{"formula": "K2MgZn2Se4", "sg": "C2/m", "xc": "r2SCAN+rVV10", "hole mass (at 2° from c) [m_e]": 0.39, "hole mass (along b) [m_e]": 7.2, "hole mass (at 2° from the normal to the bc plane) [m_e]": 12}
{"formula": "CdV2O(PO4)2", "sg": "Pnma", "xc": "r2SCAN+U", "hole mass (along b) [m_e]": 2.3, "hole mass (along c) [m_e]": 4.3, "hole mass (along a) [m_e]": 8.7}
{"formula": "green phase BaLu2CuO5", "xc": "r2SCAN", "hole mass (along a) [m_e]": 8.7, "hole mass (along b) [m_e]": 11, "hole mass (along c) [m_e]": 30}
{"formula": "Na4TlRh3O8", "sg": "R-3m", "xc": "r2SCAN", "hole mass (in the ab plane) [m_e]": 1.9, "hole mass (along c) [m_e]": 6.0}
{"formula": "BiIn3S4", "sg": "Cc", "xc": "r2SCAN+rVV10", "hole mass (at 9° from a) [m_e]": 1.2, "hole mass (at 9° from the normal to the ab plane) [m_e]": 1.6, "hole mass (along b) [m_e]": 2.8}
{"formula": "C32H16GeI2N8", "sg": "P-1", "xc": "r2SCAN+rVV10", "hole mass (at 13° from [110]) [m_e]": 3.0, "hole mass (at 14° from [10−1]) [m_e]": 6.3, "hole mass (at 9° from [1−11]) [m_e]": 19}
{"formula": "Sr3In2(PO4)4", "sg": "P21/c", "xc": "r2SCAN", "hole mass (at 10° from a) [m_e]": 12, "hole mass (along b) [m_e]": 13, "hole mass (at 10° from the normal to the ab plane) [m_e]": 24}
{"formula": "Y4N2Se2S", "sg": "C2/m", "xc": "r2SCAN", "hole mass (at 8° from the normal to the ab plane) [m_e]": 0.47, "hole mass (along b) [m_e]": 1.2, "hole mass (at 8° from a) [m_e]": 4.3}
{"formula": "RbLiAg2Cl4", "sg": "I222", "xc": "r2SCAN+rVV10", "hole mass (along a) [m_e]": 0.74, "hole mass (along b) [m_e]": 0.83, "hole mass (along c) [m_e]": 1.5}
{"formula": "PaPuO4", "sg": "I41/amd", "xc": "r2SCAN", "hole mass (in the ab plane) [m_e]": 8.0, "hole mass (along c) [m_e]": 11}
{"formula": "C11H9FN2O3", "sg": "P-1", "xc": "r2SCAN+rVV10", "hole mass (along a) [m_e]": 5.2}
{"formula": "AgMgF3", "sg": "Pnma", "xc": "r2SCAN", "hole mass (along c) [m_e]": 6.5, "hole mass (along b) [m_e]": 13, "hole mass (along a) [m_e]": 17}
{"formula": "Na2YMoO4(PO4)", "sg": "Ibca", "xc": "r2SCAN", "hole mass (along b) [m_e]": 9.8, "hole mass (along a) [m_e]": 15, "hole mass (along c) [m_e]": 19}
{"formula": "BrF4·2HF", "sg": "Pc", "xc": "r2SCAN+rVV10", "hole mass (along a) [m_e]": 6.8}
{"formula": "Tl2HoYSe4", "sg": "P2/m", "xc": "r2SCAN+rVV10", "hole mass (normal to the ab plane) [m_e]": 0.16, "hole mass (along a) [m_e]": 0.45, "hole mass (along b) [m_e]": 0.45}
{"formula": "AgCO2N3", "sg": "Pbcm", "xc": "r2SCAN", "hole mass (along c) [m_e]": 2.3, "hole mass (along a) [m_e]": 10, "hole mass (along b) [m_e]": 18}